DFT results

the (110) Ca2Mn3O8 surface [C2/m] (outermost layer O, subsurface O and Ca, from the bulk band edges) was studied in r²SCAN+U, where its surface ionization energy equals 5.87 eV. BaZnS2 [R-3m] was studied in PET-OMat-S (machine-learned potential), where its bulk modulus equals 25 GPa. Within r²SCAN, La2IrPdC [P4/mmm] is found to have a shear modulus of 39.0 GPa, a Young's modulus of 104 GPa, a Poisson ratio of 0.34, a density of 8.95 g/cm³, a hydrostatic bulk modulus of 103 GPa and a universal anisotropy index of 5.4. MgZn3Se2Te2 [P3m1] (-2.4% biaxial strain in the (0001) plane) was studied in r²SCAN, where its lowest optical phonon at the zone centre (negative if imaginary) equals 30.20 cm⁻¹. GdRh3Si2 [P6/mmm] was studied in r²SCAN, where its width of hyperbolic range equals 0.00 eV and its mean interband ε2 from 800 to 2500 nm equals 30. CaAg2SiTe4 [I-42m] was studied in r²SCAN + spin-orbit coupling, where its undoped conductivity over relaxation time (900 K) equals 0.00087 ×10¹⁸ per Ω m s. Within r²SCAN+U, Pb5MnSb2O11 [Cmcm] is found to have an electron density of states mass of 0.28 m_e, an effective density of conduction states at 300 K of 3.8e+18 per cm³, a distance to the next conduction band of its spin of 1.33 eV, a hole mass of 9.7 m_e, a hole density of states mass of 8.3 m_e and an effective density of valence states at 300 K of 6e+20 per cm³. Within r²SCAN + spin-orbit coupling, HgVSbCl6 [P312] is found to have a spin magnetisation of 0.08 T.